formula & space group & functional & result \\
\hline
K$_2$NpF$_8$ & I4/mmm & DFT (r2SCAN) & first-neighbor distance r(Np–F) 2.11 Å; first-neighbor distance r(K–F) 2.71 Å \\
NpPd$_2$Si$_2$ & I4/mmm & DFT (r2SCAN) & nearest-neighbour Si–Si distance 2.34 Å; first-neighbor distance r(Pd–Si) 2.48 Å; first-neighbor distance r(Np–Si) 3.17 Å \\
LaNiAl4Ge2 & R-3m & DFT (r2SCAN) & first-neighbor distance r(Ni–Al) 2.38 Å; first-neighbor distance r(Al–Ge) 2.57 Å; first-neighbor distance r(La–Ge) 3.07 Å \\
NaBBr3 & P21/c & r2SCAN+rVV10 & nearest-neighbour B–B distance 1.70 Å; first-neighbor distance r(B–Br) 2.06 Å; first-neighbor distance r(Na–Br) 2.96 Å \\